Crystal  Space group  Method  Result
MgRh₂O₄  Pnma  r2SCAN  Vzz(Mg) 1.42 ×10²¹ V/m²; (Vxx − Vyy)/Vzz at the Mg site 0.74; absolute value of the nuclear quadrupole coupling constant of magnesium 6.85 MHz; highest pure quadrupole resonance frequency of magnesium 1.89 MHz
Ca₃Bi₂Sb  P6₃/mcm  r2SCAN+rVV10  Vzz(Ca) -0.44 ×10²¹ V/m²; (Vxx − Vyy)/Vzz at the Ca site 0.98; absolute value of the nuclear quadrupole coupling constant of calcium 0.434 MHz; highest pure quadrupole resonance frequency of calcium 0.083 MHz; Vzz(Bi) 93.3 ×10²¹ V/m²; (Vxx − Vyy)/Vzz at the Bi site 0.00
BaFeF₆  R3̄m  r2SCAN+U  Vzz(F) 13.9 ×10²¹ V/m²; (Vxx − Vyy)/Vzz at the F site 0.24
TiVI₆  P3̄1m  r2SCAN+U+rVV10  Vzz(Ti) -1.26 ×10²¹ V/m²; (Vxx − Vyy)/Vzz at the Ti site 0.00; absolute value of the nuclear quadrupole coupling constant of titanium 7.50 MHz; highest pure quadrupole resonance frequency of titanium 1.61 MHz; Vzz(V) 0.48 ×10²¹ V/m²; (Vxx − Vyy)/Vzz at the V site 0.00